Calculated properties

elpasolite Cs2NaGdF6 | DFT-PBE | unit-cell volume (Z = 4): 796.4 Å³
Cr3Te2Se2 [C2/m, No. 12] | r²SCAN+rVV10 | unit-cell volume (Z = 2): 313.6 Å³
Rb2TaBr2I4 [I4/mmm, No. 139] | SevenNet-l3i5 (machine-learned potential) | unit-cell volume (Z = 2): 744.3 Å³ | volume per atom: 41.35 Å³
MgLaIrSi2 [I-4m2, No. 119] | N12 | unit-cell volume (Z = 2): 178.1 Å³ | volume per atom: 17.81 Å³
Al3AsP2O12 [C2, No. 5] | MACE-MPA-0+D3(BJ) (machine-learned potential) | unit-cell volume (Z = 2): 478.6 Å³
InGaAl2N4 [C2/m, No. 12] | MACE-MPA-0 (machine-learned potential) | unit-cell volume (16 atoms): 159.7 Å³
Rb2LiGaF6 [Fm-3m, No. 225] | r²SCAN+rVV10 | unit-cell volume: 530.4 Å³ | number of formula units Z: 4
EuNi2As2 [I4/mmm, No. 139] | DFT-PBE | unit-cell volume (10 atoms): 171.2 Å³ | volume per atom: 17.12 Å³
MnGeO3 [Pbca, No. 61] | AM05 | unit-cell volume: 980.0 Å³ | number of atoms in the cell: 80
RbLiO [Pnma] | DFT-r2SCAN | unit-cell volume: 202.4 Å³ | number of atoms in the cell: 12
MoAgCl6 [R-3, No. 148] | PET-OMat-S (machine-learned potential) | unit-cell volume (hexagonal axes, 24 atoms): 608.3 Å³
Ca6PtAg [Amm2] | optPBE-vdW | unit-cell volume (Z = 2): 514.4 Å³ | volume per atom: 32.15 Å³